Computed values

Compound, Symmetry, Case, Theory, Remark, Result
zinc molybdate, "P-1, No. 2", -, r2SCAN shifted to the HSE06 gap, -, direct absorption onset at α = 1 μm⁻¹ 5.19 eV; calculated absorption onset energy minus bandgap 0.08 eV; direct absorption onset at α = 10 μm⁻¹ 5.34 eV; direct absorption coefficient at 589 nm 0.00 per μm; maximum theoretical PV efficiency for a 0.5-micrometer-thick absorber (direct absorption only) 0.0 %
Os3W, "P63/mmc, No. 194", -, DFT (r2SCAN), -, optical reflectivity R at 450 nm 54 %; optical reflectivity R at 550 nm 50 %; optical reflectivity R at 633 nm 50 %; optical reflectivity R at 650 nm 51 %
AgPd2La, "R-3m, No. 166", -, DFT (r2SCAN), -, absolute value of eQV_zz/h at the palladium nucleus 183 MHz; highest ν_NQR(Pd) 54.8 MHz; zz component of the Ag electric-field-gradient tensor in its principal axis system 10.9 ×10²¹ V/m²; η of the EFG at Ag 0.00
PuCu2Si2, I4/mmm, -, DFT (r2SCAN), -, density of states at the Fermi level 0.34 per eV per atom
BaSr2MgSi2O8, P-3m1, "O vacancy, site 6i at 0.18 0.82 0.68, in the growth that favours it most", r2SCAN with HSE06 band edges, further charges may be stable, charge-state +2 formation energy (E_F at the VB maximum) -5.48 eV; charge-state +1 formation energy (E_F at the VB maximum) -1.86 eV; charge-state 0 formation energy (E_F at the VB maximum) 1.31 eV; charge-state -1 formation energy (E_F at the VB maximum) 7.67 eV; charge-state -2 formation energy (E_F at the VB maximum) 13.95 eV
NiZrMg, "Cmcm, No. 63", -, DFT (r2SCAN), -, density of states at the Fermi level 0.48 per eV per atom
Ga2Ti7, "P-3m1, No. 164", -, DFT (r2SCAN), -, number of 3d electrons per titanium atom in filled states 2.9; centroid of the occupied Ti 3d PDOS (E_F = 0) -1.12 eV; number of 4s electrons per gallium atom in filled states 1.2; centroid of the occupied Ga 4s PDOS (E_F = 0) -6.70 eV; number of 4p electrons per gallium atom in filled states 2.7; centroid of the occupied Ga 4p PDOS (E_F = 0) -2.37 eV
SnAu2Ag4, "C2/m, No. 12", -, DFT (r2SCAN), -, average Bader charge of Ag 0.08 e; average Bader charge of Au -0.42 e; average Bader charge of Sn 0.51 e
HfPtNiO6, "P42nm, No. 102", at 300 K, r2SCAN+U, -, 50% quantile of the κ_L-weighted phonon frequency distribution 58 1/cm; 90% quantile of the κ_L-weighted phonon frequency distribution 157 1/cm
Ni3IrV4, "R-3m, No. 166", at 1.5 GPa, DFT (PBEsol), -, electronic DOS in a window of about ±0.2 eV centered on the Fermi energy 1.170 states/eV per atom; degree of spin polarisation around E_F -17.59 %; maximum atom-resolved spin moment 0.423 Bohr magnetons
Y8Si11, "Imm2, No. 44", dilute Mo impurity, DFT (r2SCAN), it replaces Si; with a chemical potential of -0.2 eV for the replaced atom, solution energy referenced to the solute's elemental chemical potential 0.60 eV
ZnGdCsTe3, "Cmcm, No. 63", -, r2SCAN+rVV10, -, "u_rms(Zn) along a at 298 K 0.132 Å; rms vibrational amplitude of Zn in the b direction at 298 K 0.149 Å; root mean square atomic displacement (Zn, ∥ c, 298 K) 0.120 Å; u_rms(Te) along a at 298 K 0.112 Å; rms vibrational amplitude of Te in the b direction at 298 K 0.124 Å; root mean square atomic displacement (Te, ∥ c, 298 K) 0.115 Å"
R-3m Sr2NBr(0001) on P-1 Fe3Al2Si3(001), -, -, r2SCAN+rVV10, -, interfacial work of separation 0.571 J/m^2; shortest film–substrate distance 2.43 Å; interfacial dipole 0.0473 eV
MgBiO3, "R3, No. 146", hole-type charge carriers, HSE06+SOC, -, thermoelectric power (TEP) at 600 K with doping of 1e+18 per cubic centimetre 752 μV/K; thermoelectric power (TEP) at 600 K with doping of 1e+19 per cubic centimetre 554 μV/K; thermoelectric power (TEP) at 600 K with doping of 1e+20 per cubic centimetre 355 μV/K; thermoelectric power (TEP) at 600 K with doping of 1e+21 per cubic centimetre 158 μV/K
TiRu4Al3, I4/mmm, -, hybrid DFT (HSE06), -, compression modulus 230 GPa
Ga5InAsSb5, "P3m1, No. 156", -, B1WC, -, calculated min. direct gap 0.816 eV